Computed values

With r2SCAN + SOC, we obtain for orthorhombic BaCu₂CrS₄ in I222, orthorhombic a magnetic anisotropy constant of 0.037 MJ/m³ and a magnetic anisotropy energy of 0.042 meV per magnetic atom.
Calculations on monoclinic FeNi₄Zn in C2/m, monoclinic with r2SCAN + SOC yield a magnetic anisotropy constant of 0.31 MJ/m³, a magnetic anisotropy field of 0.89 T, a magnetic hardness parameter of 0.71, a bound on the energy product of 150 kJ/m³ and a spin magnetisation of 0.87 T.